DFT results

niobium cobalt silicide (NbCoSi) in Pnma / r2SCAN meta-GGA / total magnetic moment: 0.00 μB/formula unit
AgGa2As in Pm / r2SCAN+rVV10 / total magnetic moment per formula unit: 0.00 μB
strontium nickel tantalum oxide (Sr₂NiTaO₆) in I4/m / r2SCAN meta-GGA / net magnetic moment: 1.0 μB/formula unit
Hf10Ta2Be4HgSi8Te4 in C2/m / r2SCAN+rVV10 / net moment: 0.00 μB/formula unit
CuCdSn2O6 in R3 / PBE+D3(BJ) (remark: another spin order may be lower) / total spin moment per formula unit: 1.01 μB
lead actinium iodide (PbAc₂I₂) in R3̄m / r2SCAN+rVV10 / total magnetic moment: 0.00 μB/formula unit
MnFeCo₄Ni₄ intermetallic in Pmm2 / DFT (PBEsol) (remark: doubtful; another spin order may be lower) / net magnetic moment: 8.64 μB per formula unit
Cr2MnGe in P4/mmm / r2SCAN meta-GGA / magnetic moment per formula unit: 2.78 μB
MnIrNiAl intermetallic in Pmmm / r2SCAN meta-GGA (remark: doubtful: it relaxed to a cell whose proportions differ from the given one's by over 8%; another spin order may be lower) / total magnetic moment: 4.69 μB per formula unit
lead vanadium selenide (PbVSe₃) in Pm3̄m / LDA+U (remark: not the ground state; doubtful) / magnetic moment: 1.76 μB/formula unit
Heusler LiNi₂Sn / r2SCAN meta-GGA / magnetic moment: 0.00 μB per formula unit
HfTaTiRuO₈ in P1̄ / LAK (remark: another spin order may be lower) / magnetic moment per formula unit: 1.00 μB
yttrium copper fluoride (YCuF₆) in R3̄m / BLYP / magnetic moment: 0.08 μB per formula unit
Zr₄Tc intermetallic in I4/m / r2SCAN meta-GGA / total spin moment: 0.00 μB/formula unit
Sr₁₅LaCr₁₅TaO₆₄ in P4̄ / r2SCAN meta-GGA / total magnetic moment per formula unit: 0.00 μB
SrZn2As2 in P63/mmc / r2SCAN meta-GGA / total spin moment per formula unit: 0.00 μB
lithium bismuth telluride (Li₁₀Bi₄Te₃) in P4/mmm / r2SCAN+rVV10 / net moment: 0.00 μB/formula unit
MgCdSiS₄ in I4̄ / r2SCAN meta-GGA / magnetic moment: 0.00 μB per formula unit
lithium cerium zirconium sulfide (LiCeZrS₄) in Imma / r2SCAN meta-GGA / net moment: 0.98 μB/formula unit
CaSc₅Mn₃ intermetallic in P1̄ / r2SCAN meta-GGA / net moment: 0.00 μB/formula unit
antiperovskite Mn₄N in Pm3̄m / DFT-LDA / net moment: 9.33 μB/formula unit
KNaY2ZrSb2Cl2 in P4/nmm / r2SCAN meta-GGA / magnetic moment: 0.00 μB per formula unit
nickel oxide (NiO) in Fm3̄m / HSE06 hybrid DFT (remark: not the ground state) / magnetic moment per formula unit: 2.00 μB
MnFeCo in P3m1 / vdW-DF-cx / total spin moment: 0.17 μB/formula unit